## hexagonal U<sub>2</sub>Nb in No. 194, no spin
r2SCAN results
ρ: 16.22 g/cm3
atomisation energy per atom: 5.83 eV/atom
DOS at E<sub>F</sub>: 1.235 per eV per atom

## trigonal GaNb<sub>3</sub>N<sub>6</sub> in No. 164
r2SCAN results
ρ: 5.92 g/cm3
energy relative to the most stable decomposition products: 371 meV atom⁻¹
atomisation energy per atom: 5.71 eV/atom
DOS at E<sub>F</sub>: 0.23 per eV per atom

## monoclinic ScV<sub>2</sub>O<sub>6</sub> in No. 8
r2SCAN+U results
ρ: 3.35 g/cm3
energy relative to the most stable decomposition products: 56 meV atom⁻¹

## tetragonal NaTa<sub>25</sub>Te<sub>6</sub>Se<sub>4</sub> in No. 75
r2SCAN+rVV10 results
ρ: 12.31 g/cm3
energy relative to the most stable decomposition products: 37 meV atom⁻¹
atomisation energy per atom: 6.85 eV/atom
DOS at E<sub>F</sub>: 0.60 per eV per atom

## WSi2As4 in R3m
r2SCAN results
ρ: 5.93 g/cm3
atomisation energy per atom: 4.20 eV/atom

## Ca2Ir2O7 in Fd-3m
r2SCAN results
ρ: 7.24 g/cm3

## cubic Cu (copper) in No. 225, -1% uniaxial strain along [110]
r2SCAN results
ρ: 9.248 g/cm3
nearest-neighbor distance averaged over all atoms: 2.504 Å
shortest Cu–X distance (X in the first shell): 2.504 Å
distance from Cu to its farthest first-shell neighbor: 2.533 Å
average lateral strain: 0.347 %
experiment: unstrained Cu (fcc, Fm-3m): density 8.9 g/cm³ (298 K)

## trigonal Fe<sub>2</sub>AlSn in No. 164
r2SCAN results
ρ: 6.62 g/cm3
energy relative to the most stable decomposition products: 58 meV atom⁻¹
atomisation energy per atom: 4.16 eV/atom

## monoclinic BaMn<sub>3</sub>O<sub>6</sub> in No. 12
r2SCAN results
ρ: 5.26 g/cm3
energy relative to the most stable decomposition products: 56 meV atom⁻¹
atomisation energy per atom: 5.17 eV/atom

## NaTa4Bi in P4/nmm
r2SCAN results
ρ: 12.12 g/cm3
atomisation energy per atom: 5.89 eV/atom
DOS at E<sub>F</sub>: 0.69 per eV per atom

## AuSb2Xe2F12 in P-1
r2SCAN+rVV10 results
ρ: 5.17 g/cm3
energy relative to the most stable decomposition products: -8 meV atom⁻¹
atomisation energy per atom: 3.14 eV/atom

## hexagonal Mn<sub>6</sub>Si<sub>2</sub>B in No. 189
r2SCAN results
ρ: 6.12 g/cm3
energy relative to the most stable decomposition products: 38 meV atom⁻¹
atomisation energy per atom: 4.19 eV/atom
DOS at E<sub>F</sub>: 0.44 per eV per atom